Computed values

| Compound | Symmetry | Functional | E<sub>f</sub> [eV per atom] |
|---|---|---|---|
| Sn<sub>2</sub>Au<sub>2</sub>PdMg<sub>5</sub> | P4/mbm | DFT (r2SCAN) | -0.38 |